First-principles data

[r2SCAN+rVV10] nitric acid monohydrate [R3, #146]: shear modulus G = 10 GPa, tensile modulus = 26 GPa
[DFT (r2SCAN)] monoclinic hafnium oxide, S–H defect pair (S_O–H_i) (remark: S_O–H_i(+7) is lower with its parts further apart; S_O–H_i(+7) may not be converged; the host may rearrange around S_O(+6); S_O(+6) may not be converged; a level of S_O–H_i may be missing): E_bind (positive if bound) for S_O•••••• + H_i• ⇌ (S_O-H_i)••••••• = -0.83 eV
[r2SCAN shifted to the HSE06 gap] K5BiO5 [C2/c, #15]: optical absorption edge at 1 μm⁻¹ (direct transitions only) = 3.34 eV, calculated excess of the optical onset over the energy gap = 0.30 eV, optical absorption edge at 10 μm⁻¹ (direct transitions only) = 3.84 eV, α_direct at λ = 589 nm = 0.00 per μm, theoretical maximum power conversion efficiency of a 0.5 μm thick solar cell from direct absorption = 1.9 %
[DFT (r2SCAN)] Zn2Al [I4/mmm, #139]: Zn 3d orbital occupancy per atom = 10, barycentre of the filled part of the Zn 3d band referenced to the Fermi energy = -7.93 eV, Al 3p orbital occupancy per atom = 2.8, barycentre of the filled part of the Al 3p band referenced to the Fermi energy = -4.54 eV
[DFT (r2SCAN)] CaZrS3 [Pnma]: volume per atom = 21 Å³/atom
[SG4] arsenic [R-3m, #166]: CBM effective mass = 0.41 mₑ
[DFT (r2SCAN)] Cu3In [I4/mmm, #139]: average net Bader charge per Cu atom = -0.12 e, average net Bader charge per In atom = 0.35 e
[DFT (r2SCAN)] La2RhGe [Amm2, #38]: principal EFG component Vzz at the Rh site = -9.15 ×10²¹ V/m², η of the EFG at Rh = 0.40, principal EFG component Vzz at the Ge site = -4.32 ×10²¹ V/m², η of the EFG at Ge = 0.68, modulus of the germanium nuclear quadrupole coupling e²Qq/h = 20.5 MHz, highest NQR transition frequency for Ge = 3.28 MHz
[DFT (r2SCAN)] LaTc2Al2B [P4/mmm, #123]: principal EFG component Vzz at the La site = -15.4 ×10²¹ V/m², η of the EFG at La = 0.00, modulus of the lanthanum nuclear quadrupole coupling e²Qq/h = 76.9 MHz, highest NQR transition frequency for La = 16.5 MHz, principal EFG component Vzz at the Tc site = 17.8 ×10²¹ V/m², η of the EFG at Tc = 0.37
[DFT (r2SCAN)] CrRh5Pd2 [I4/mmm, #139]: ε2^inter(3 eV) = 17, ε2^inter(5 eV) = 4.4
[DFT (r2SCAN)] CaCoC [P2_1/c, #14]: bulk resistivity times mean free path along the axis where the product is largest = 456 ×10⁻¹⁶ Ω m²
[rev-vdW-DF2+SOC] Mn6N [P-31m, #162]: density of states within about 0.2 eV of the Fermi energy = 1.082 states/eV per atom
[HISS] CuAl2-type In2Cu [I4/mcm], +3% shear strain between [001] and [100]: lowest zone-centre optic mode frequency (negative when imaginary) = 69.42 cm-1
[r2SCAN+rVV10] Tl3Sr2NpS6 [C2/m, #12]: abs(m_spin) on Np (SOC) = 2.20 μ_B
[DFT (r2SCAN)] NiIrPt6 [I4/mmm, #139]: average net Bader charge per Ni atom = 0.56 e, average net Bader charge per Ir atom = 0.05 e, average net Bader charge per Pt atom = -0.10 e
[r2SCAN+SOC] Ru2As3P [Pm] (remark: The undoped crystal's own electrons and holes change the coefficient by 10 μV/K or more up to 10¹⁸ per cm³ at 600 K and up to 10²⁰ at 900 K, and the second set's often at heavier doping and lower temperature too. Those values hang on the gap, and on giving electrons and holes the same relaxation time. r2SCAN usually makes a gap too narrow. HSE06 gives these bands a gap of 0.84 eV): 300 K intrinsic carrier concentration = 2.1e+15 cm⁻³, 600 K intrinsic carrier concentration = 8.6e+17 cm⁻³, 900 K intrinsic carrier concentration = 1e+19 cm⁻³
[r2SCAN+rVV10] film of cubic La2O3(110) on tetragonal BaSrTi2O6(100) [perovskite (110)]: separation work = 1.29 J/m², d_min (film–substrate) = 1.87 Å, interface dipole potential step ΔV = -2.04 eV
[DFT (r2SCAN)] Ni2CrSe4 [P-1]: shortest Ni–Se distance = 2.39 Å, shortest Cr–Se distance = 2.51 Å
[hybrid DFT (HSE06)] Ti6Co4Si3Ge3 [Amm2, #38]: density of states within about 0.4 eV of the Fermi energy = 0.513 states/eV per atom
[DFT (r2SCAN)] amorphous (TiO2)0.531(Nb2O5)0.235(GeO2)0.235 (remark: a learned potential made the glass): dielectric constant κ (static) = 21.103
[DFT (r2SCAN)] Mg2Sc6O [Fm-3m, #225]: density of states within about 0.2 eV of the Fermi energy = 0.936 states/eV per atom
[r2SCAN+rVV10] film of cubic CeO2(111) on monoclinic LaNbO4(22-1): separation work = 2.06 J/m², d_min (film–substrate) = 1.92 Å, interface dipole potential step ΔV = -0.74 eV
[r2SCAN+U] Ni2(OH)3Cl [R-3m, #166]: CBM effective mass = 4.80 mₑ
[r2SCAN+rVV10] C14H21NO2S [P1, #1]: C 2p orbital occupancy per atom = 3.0, band center ε_2p − E_VBM of occupied C states = -4.11 eV, H 1s orbital occupancy per atom = 0.7, band center ε_1s − E_VBM of occupied H states = -4.87 eV, O 2p orbital occupancy per atom = 4.8, band center ε_2p − E_VBM of occupied O states = -3.15 eV
[r2SCAN+rVV10] molybdenum sulfide selenide [P-3m1, #164], (0001) surface, Se termination above Mo: out-of-plane displacement of outer selenium atoms (positive away from the slab centre) = 0.01 Å
[r2SCAN+rVV10] C4H6Cl2N2OV [P-1, #2]: modulus of the oxygen nuclear quadrupole coupling e²Qq/h = 2.30 MHz, highest NQR transition frequency for O = 0.657 MHz
[DFT (r2SCAN)] CaMgZn2H8 [P-3, #147]: ab-plane effective electron mass = 1.2 mₑ, me* along c = 1.2 mₑ
[DFT (r2SCAN)] Cu3TaSe2S2 [Cmm2, #35], (110) surface: surface formation energy = 0.5 J/m²
[r2SCAN+rVV10 with HSE06 band edges] orthorhombic La4O4Se3(010)/tetragonal BaAl2Te4(100) junction: VBM of the film relative to the substrate = 0.356 eV, CBM of the film relative to the substrate = 0.573 eV
[DFT (r2SCAN)] Zr5Nb [Cmmm, #65]: Zr 4d orbital occupancy per atom = 3.1, barycentre of the filled part of the Zr 4d band referenced to the Fermi energy = -1.30 eV, Nb 4d orbital occupancy per atom = 4.5, barycentre of the filled part of the Nb 4d band referenced to the Fermi energy = -1.19 eV
[DFT (r2SCAN)] HgGa2S2Se2 [C2, #5], at 1 GPa: static dielectric constant = 12
[HISS] FeIr2Ni8 [C2/m, #12], (001) surface, 10.9 Å film (remark: doubtful: the run may have ended in a false, metastable or unconverged electronic or spin state): density of states within about 0.2 eV of the Fermi energy = 0.179 states/eV per atom, spin polarisation of the electronic states near the Fermi level = 18.10 %